At the DFT-PBE level, Ti5OsAs2 (I4/mcm) shows a magnetic moment of 0.00 μB per formula unit.

At the r2SCAN0 level, rocksalt VO (Fm-3m) (remark: in its own antiferromagnetic order) shows a magnetic moment per formula unit of 0.00 μB.

At the rev-vdW-DF2 level, Cu2ReBr6 (R-3) (remark: another spin order may be lower) shows a total magnetic moment of 3.00 μB per formula unit.

According to DFT-r2SCAN, Mo2Ga2C (P63/mmc) has a magnetic moment of 0.00 μB per formula unit.

At the DFT-r2SCAN level, Ti3Co8Al (P3m1) (remark: doubtful; another spin order may be lower) shows a total spin moment per formula unit of 9.52 μB.

According to PBEsol0, BiAsFeAlO6 (R3) (remark: another spin order may be lower) has a magnetic moment per formula unit of 5.0 μB.

According to MS1, Ti2ZrMoSe8 (C2/m) (remark: another spin order may be lower) has a total spin moment of 2.13 μB/formula unit.

According to r2SCAN+rVV10, Rb2US2Br2 (I4/mmm) has a total spin moment per formula unit of 0.00 μB.